HSE run on monoclinic Bi4Sb2S9 in C2/c finished: calculated least direct gap = 2.25 eV, calculated band gap with spin-orbit coupling = 1.62 eV, calculated least direct gap with spin-orbit coupling = 1.83 eV
r²SCAN run on hexagonal ScCo6Si6 in P6/mmm finished: shear modulus = 145 GPa, Young's modulus = 353 GPa, Poisson ratio = 0.22, density = 6.20 g/cm³, hydrostatic bulk modulus = 210 GPa, universal anisotropy index = 0.23
r²SCAN run on tetragonal HfTi2Ni4Sb4 in I-42m finished: highest phonon frequency = 288 cm-1, highest longitudinal phonon frequency at gamma = 288 cm-1, mean phonon frequency = 184 cm-1, Debye temperature of the mean phonon frequency = 353 K, widest phonon gap = 0 cm-1, zero point energy = 34.2 meV/atom
DD-RSH-CAM run on wolframite-type indium orthoniobate, Nb_{i} defect finished: emission width at 300 K (hole capture at charge +4) = 0.79 eV
r²SCAN+rVV10 run on monoclinic C8H16BrCoN4O5 in P21/m finished: mean electron mass = 15.00 m_e
r²SCAN run on monoclinic Yb2ZnOsO6 in C2/m finished: shear modulus = 46.7 GPa, Young's modulus = 128 GPa, Poisson ratio = 0.37, density = 9.90 g/cm³, hydrostatic bulk modulus = 158 GPa, universal anisotropy index = 0.68
r²SCAN+D3(BJ) run on BiSeBr in P21/m finished: volume = 32 Å³/atom
r²SCAN+rVV10 run on tetragonal ordered Sr0.5Ca0.5S in P4/nmm finished: energy above hull = 23 meV/atom, cohesive energy = 5.04 eV/atom, density = 3.17 g/cm³
r²SCAN+U shifted to the HSE06 gap run on monoclinic LiVF4 in P21/c finished: refractive index at 589 nm (along c) = 1.53, refractive index at 589 nm (along b) = 1.55, refractive index at 589 nm (perpendicular to the bc plane) = 1.58
DFT-LDA run on IrRhAl4, (010)-oriented film, around 7 Å in thickness, indices relative to the ordered structure's axes finished: density of states within about 0.2 eV of the Fermi level = 0.391 states/eV per atom
HLE17 run on rhombohedral C5N4 in R3c, at a pressure of 1 GPa (remark: doubtful) finished: hole mass (harmonic mean over directions) = 3.735 m_e
PET-OMAD-S (machine-learned potential) run on GaGeSb in P-3m1 finished: lowest optical phonon at the zone centre (negative if imaginary) = 35.41 cm⁻¹